Simulation summary

* trigonal PtTeSe in P3m1: r²SCAN+rVV10 states at the Fermi level per eV per atom of its element (Pt 5d) 0.27, states at the Fermi level per eV per atom of its element (Te 5s) 0.022, states at the Fermi level per eV per atom of its element (Te 5p) 0.32, states at the Fermi level per eV per atom of its element (Se 4p) 0.22
* tetragonal CuHfP2 in P4/nmm: r2SCAN meta-GGA states at the Fermi level per eV per atom of its element (Hf 5d) 0.66, states at the Fermi level per eV per atom of its element (Cu 3d) 0.060, states at the Fermi level per eV per atom of its element (P 3p) 0.13
* cubic Ir5CuS8 in F-43m: r2SCAN meta-GGA states at the Fermi level per eV per atom of its element (Cu 3d) 0.24, states at the Fermi level per eV per atom of its element (Ir 5d) 0.49, states at the Fermi level per eV per atom of its element (S 3p) 0.32
* monoclinic Cr2MnTl3S6 in C2/m: r2SCAN meta-GGA states at the Fermi level per eV per atom of its element (Tl 6s) 0.055, states at the Fermi level per eV per atom of its element (Tl 6p) 0.13, states at the Fermi level per eV per atom of its element (Mn 3d) 0.60, states at the Fermi level per eV per atom of its element (Cr 3d) 0.14, states at the Fermi level per eV per atom of its element (S 3p) 0.25
* orthorhombic ZnAgSr2 in Amm2: r2SCAN meta-GGA states at the Fermi level per eV per atom of its element (Sr 4d) 0.75, states at the Fermi level per eV per atom of its element (Ag 4d) 0.027, states at the Fermi level per eV per atom of its element (Zn 3d) 0.005
* tetragonal Al3RhSc4 in P4/mmm: r2SCAN meta-GGA states at the Fermi level per eV per atom of its element (Sc 3d) 0.48, states at the Fermi level per eV per atom of its element (Rh 4d) 0.59, states at the Fermi level per eV per atom of its element (Al 3p) 0.15
* Sr5Sn3F in I4/mcm: r2SCAN meta-GGA states at the Fermi level per eV per atom of its element (Sr 4d) 0.29, states at the Fermi level per eV per atom of its element (Sn 5s) 0.002, states at the Fermi level per eV per atom of its element (Sn 5p) 0.76, states at the Fermi level per eV per atom of its element (F 2p) 0.007
* monoclinic FeCo7Ca4Sr4O24 in Cm: r²SCAN+U states at the Fermi level per eV per atom of its element (Sr 4d) 0.003, states at the Fermi level per eV per atom of its element (Ca 3d) 0.004, states at the Fermi level per eV per atom of its element (Co 3d) 0.10, states at the Fermi level per eV per atom of its element (Fe 3d) 0.090, states at the Fermi level per eV per atom of its element (O 2p) 0.12
* La2NiGe3 in P6/mmm: r2SCAN meta-GGA states at the Fermi level per eV per atom of its element (La 5d) 0.67, states at the Fermi level per eV per atom of its element (La 4f) 0.062, states at the Fermi level per eV per atom of its element (Ni 3d) 0.41, states at the Fermi level per eV per atom of its element (Ge 4s) 0.006, states at the Fermi level per eV per atom of its element (Ge 4p) 0.14
* monoclinic AuPt2Pd5 in C2/m: r2SCAN meta-GGA states at the Fermi level per eV per atom of its element (Pd 4d) 1.33, states at the Fermi level per eV per atom of its element (Pt 5d) 1.84, states at the Fermi level per eV per atom of its element (Au 5d) 0.45
* PdAu3Ga2 in C2/m: r2SCAN meta-GGA states at the Fermi level per eV per atom of its element (Pd 4d) 0.19, states at the Fermi level per eV per atom of its element (Au 5d) 0.084, states at the Fermi level per eV per atom of its element (Ga 4s) 0.11, states at the Fermi level per eV per atom of its element (Ga 4p) 0.28
* monoclinic PdCo3Sb8 in P2/m: r2SCAN meta-GGA states at the Fermi level per eV per atom of its element (Co 3d) 0.34, states at the Fermi level per eV per atom of its element (Pd 4d) 0.058, states at the Fermi level per eV per atom of its element (Sb 5s) 0.015, states at the Fermi level per eV per atom of its element (Sb 5p) 0.22
* ThReBr in P-3m1: r²SCAN+rVV10 states at the Fermi level per eV per atom of its element (Th 6d) 0.61, states at the Fermi level per eV per atom of its element (Th 5f) 0.19, states at the Fermi level per eV per atom of its element (Re 5d) 0.47, states at the Fermi level per eV per atom of its element (Br 4p) 0.045
* monoclinic SnCe2Cs3S6 in C2/m: r²SCAN+rVV10 states at the Fermi level per eV per atom of its element (Ce 5d) 0.004, states at the Fermi level per eV per atom of its element (Ce 4f) 5.37, states at the Fermi level per eV per atom of its element (Sn 5s) 0.00, states at the Fermi level per eV per atom of its element (Sn 5p) 0.004, states at the Fermi level per eV per atom of its element (S 3p) 0.004
* CaRhAu in Imma: r2SCAN meta-GGA states at the Fermi level per eV per atom of its element (Ca 3d) 0.23, states at the Fermi level per eV per atom of its element (Rh 4d) 1.15, states at the Fermi level per eV per atom of its element (Au 5d) 0.17
* Zr2C in P-3m1: r2SCAN meta-GGA states at the Fermi level per eV per atom of its element (Zr 4d) 0.63, states at the Fermi level per eV per atom of its element (C 2p) 0.079